First-principles data

Calculations on Ni2SiSe4 (space group Fd-3m) with optPBE-vdW yield a unit cell volume (Z = 8) of 1104 Å³ and a volume per atom of 19.72 Å³.

Calculations on AlSbTeZn (space group R3m, no. 160) with r²SCAN+rVV10 yield a unit cell volume (hexagonal axes) of 344.3 Å³ and a number of formula units Z of 3.

Calculations on NiPdSi2 (space group Pmn21, no. 31) with DFT (PBEsol) yield a volume of the unit cell (8 atoms) of 106.0 Å³ and a volume per atom of 13.25 Å³.

With RPBE, we obtain for As2BaNi2 (space group C2/m, no. 12) a cell volume V of 212.4 Å³ and a number of atoms in the cell of 10.

Calculations on Re2S3Se (space group Imm2, no. 44) with vdW-DF-cx yield a volume of the unit cell of 428.6 Å³ and a number of atoms in the cell of 24.

Calculations on Er4Dy7Mn4Pb9 (space group Cmmm) with DFT (PBE) yield a unit cell volume (48 atoms) of 1234 Å³.

With DFT (PBEsol), we obtain for B4InTi3 (space group Pmmm, no. 47) a cell volume V of 86.27 Å³, a number of atoms in the cell of 8 and a volume per atom of 10.78 Å³.

Calculations on Au5InSb (space group P4/mmm, no. 123) with r²SCAN+rVV10 yield a unit cell volume (Z = 1) of 139.5 Å³ and a volume per atom of 19.93 Å³.

With PET-OMAD-S (machine-learned potential), we obtain for MgPtCu4 (space group F-43m) a cell volume of 308.7 Å³, a number of formula units Z of 4 and a volume per atom of 12.86 Å³.

With r2SCAN meta-GGA, we obtain for Li2Be2O3 (space group C2/c) a unit cell volume (Z = 8) of 405.4 Å³.

Calculations on hexagonal perovskite cesium magnesium chloride with r2SCAN meta-GGA yield a unit-cell volume of 284.8 Å³, a number of atoms in the cell of 10 and a volume per atom of 28.48 Å³.

Calculations on Ba8MgSr2 (space group C2/m, no. 12) with r2SCAN meta-GGA yield a unit cell volume (Z = 2) of 1324 Å³ and a volume per atom of 60.16 Å³.

Calculations on NbW4 (space group I4/mmm, no. 139) with MACE-MPA-0 (machine-learned potential) yield a volume of the unit cell (Z = 2) of 164.4 Å³.

With DFT (PBEsol), we obtain for Ag3Zn3CdSn (space group Pmm2) a volume of the unit cell (8 atoms) of 142.7 Å³.

Calculations on Ruddlesden–Popper Sr3V2O7 (space group I4/mmm) with PET-OMat-S (machine-learned potential) yield a unit-cell volume of 313.9 Å³ and a number of atoms in the cell of 24.

With PBE+D3(BJ), we obtain for BiSbSe2Te (space group R3m, no. 160) a unit cell volume (hexagonal axes, Z = 3) of 432.1 Å³.

Calculations on As2S3Sb2Te3 (space group C2/m, no. 12) with PBE+D3(BJ) yield a cell volume (20 atoms) of 510.5 Å³.

With r²SCAN+D3(BJ), we obtain for LaY4Se5 (space group R-3m) a volume of the conventional unit cell (hexagonal axes) of 730.8 Å³ and a number of formula units Z of 3.

With DFT (PBEsol), we obtain for AlGaN4Y2 (space group P3m1, no. 156) a unit cell volume (16 atoms) of 228.6 Å³.

With r²SCAN+SOC, we obtain for Al5InP6 (space group C222, no. 21) a cell volume of 511.5 Å³ and a number of formula units Z of 2.

With r2SCAN meta-GGA, we obtain for Co3Ga2La (space group P6/mmm, no. 191) a volume of the unit cell (Z = 1) of 94.86 Å³.

With DFT (PBE), we obtain for Be6Se5Te (space group Cm, no. 8) a conventional cell volume (Z = 2) of 438.5 Å³.

Calculations on sodium manganese trichloride (space group I-4, no. 82) with r²SCAN+U yield a cell volume V (Z = 8) of 1119 Å³.

Calculations on Ag3AuS2 (space group R32, no. 155) with r2SCAN meta-GGA yield a volume of the conventional unit cell (hexagonal axes) of 427.9 Å³, a number of formula units Z of 3 and a volume per atom of 23.77 Å³.

With r2SCAN meta-GGA, we obtain for Fe8CoRhPt2 (space group C2/m) a volume of the unit cell of 306.3 Å³ and a number of atoms in the cell of 24.

Calculations on cubic cesium germanium iodide (space group Pm-3m, no. 221) with AM05 yield a conventional cell volume of 209.1 Å³ and a number of formula units Z of 1.

Calculations on Tl6TeO12 (space group R-3) with r²SCAN+rVV10 yield a cell volume V (hexagonal axes) of 768.4 Å³ and a number of formula units Z of 3.

Calculations on In2S4Sc (space group Imma, no. 74) with HSE06 hybrid DFT yield a unit cell volume (28 atoms) of 653.1 Å³ and a volume per atom of 23.32 Å³.

With DFT (PBE), we obtain for SnSi3S8 (space group C2) a cell volume V (24 atoms) of 598.9 Å³ and a volume per atom of 24.96 Å³.

Calculations on Cu3SSe3Ta (space group R3m, no. 160) with DFT (PBE) yield a unit-cell volume (hexagonal axes) of 551.0 Å³ and a number of atoms in the cell of 24.

Calculations on tantalum diarsenide (space group Immm, no. 71) with r2SCAN meta-GGA yield a cell volume V of 219.6 Å³ and a number of formula units Z of 4.

Calculations on Hf3O8Sn (space group Pmm2, no. 25) with PET-OMAD-S (machine-learned potential) yield a conventional cell volume of 132.8 Å³, a number of formula units Z of 1 and a volume per atom of 11.07 Å³.